Computed values

[r2SCAN+rVV10 with HSE06 band edges] cubic PbTiO3 (100)/c-BN (100) interface: valence band offset ΔE_v (positive if lower in BN) = -0.70 eV, conduction band offset ΔE_c (positive if lower in BN) = -3.78 eV
[r2SCAN+rVV10 with HSE06 band edges] NaHF2 (11-20)/BaO (100) interface: valence band offset ΔE_v (positive if lower in BaO) = -5.59 eV, conduction band offset ΔE_c (positive if lower in BaO) = 0.60 eV
[r2SCAN+rVV10 with HSE06 band edges] Fm-3m LiF(100) on R-3m CaCN2(11-20), fit 2: valence band offset ΔE_v (positive if lower in CaCN2) = -4.63 eV, conduction band offset ΔE_c (positive if lower in CaCN2) = 2.36 eV
[r2SCAN+rVV10 with HSE06 band edges] Ba3Nb2O8 (01-12)/Bi2O2S (110) interface: valence band offset ΔE_v (positive if lower in Bi2O2S) = -2.31 eV, conduction band offset ΔE_c (positive if lower in Bi2O2S) = 2.55 eV
[r2SCAN+rVV10 with HSE06 band edges] CeO2 (111)/KPrO2 (0001) interface (remark: 4f levels left out): valence band offset ΔE_v (positive if lower in KPrO2) = -2.15 eV, conduction band offset ΔE_c (positive if lower in KPrO2) = -3.69 eV
[r2SCAN+rVV10 with HSE06 band edges] Fm-3m KCl(100) on Fm-3m LiI(100), fit 2: valence band offset ΔE_v (positive if lower in LiI) = -1.41 eV, conduction band offset ΔE_c (positive if lower in LiI) = 0.224 eV
[r2SCAN+rVV10 with HSE06 band edges] Pnma CaTiO3(100) on Fd-3m Si(110), fit 3: valence band offset ΔE_v (positive if lower in Si) = -2.74 eV, conduction band offset ΔE_c (positive if lower in Si) = 0.0719 eV
[r2SCAN+rVV10 with HSE06 band edges] Cu2GeSe3 (010)/InSb (110) interface: valence band offset ΔE_v (positive if lower in InSb) = 0.06 eV, conduction band offset ΔE_c (positive if lower in InSb) = 0.45 eV
[r2SCAN+rVV10 with HSE06 band edges] Bi2O2Se (101)/Ba2PbO4 (001) interface: valence band offset ΔE_v (positive if lower in Ba2PbO4) = 1.49 eV
[r2SCAN+rVV10 with HSE06 band edges] AlInN2 (010) [wurtzite (10-10)]/ZnO (0001)A interface, fit 3: valence band offset ΔE_v (positive if lower in ZnO) = 0.716 eV, conduction band offset ΔE_c (positive if lower in ZnO) = 0.710 eV
[r2SCAN+rVV10 with HSE06 band edges] ZnTiO3 (10-14)/Cs2PtCl6 (110) interface: valence band offset ΔE_v (positive if lower in Cs2PtCl6) = -0.231 eV, conduction band offset ΔE_c (positive if lower in Cs2PtCl6) = 1.38 eV
[r2SCAN+rVV10 with HSE06 band edges] Fm-3m Mg2Ge(111) on Fm-3m BaF2(111), fit 3: valence band offset ΔE_v (positive if lower in BaF2) = 7.00 eV, conduction band offset ΔE_c (positive if lower in BaF2) = -1.41 eV
[r2SCAN+rVV10 with dielectric-dependent hybrid r2SCAN band edges] Si (110)/Ga2AsP (112) [zincblende (110)] interface, fit 2 (remark: not checked against measurements): valence band offset ΔE_v (positive if lower in Ga2AsP) = 0.06 eV, conduction band offset ΔE_c (positive if lower in Ga2AsP) = -0.68 eV
[r2SCAN+rVV10 with HSE06 band edges] ZnIn2Se4 (100)/Sr3As4 (110) interface: valence band offset ΔE_v (positive if lower in Sr3As4) = -0.95 eV, conduction band offset ΔE_c (positive if lower in Sr3As4) = -0.27 eV
[r2SCAN+rVV10 with HSE06 band edges] Y2Ge2O7 (100)/SrY2O4 (100) interface: valence band offset ΔE_v (positive if lower in SrY2O4) = -2.23 eV, conduction band offset ΔE_c (positive if lower in SrY2O4) = -1.70 eV
[r2SCAN+rVV10 with HSE06 band edges] Te (10-10)/SiC (110) [F-43m] interface: valence band offset ΔE_v (positive if lower in SiC) = 1.75 eV, conduction band offset ΔE_c (positive if lower in SiC) = -0.06 eV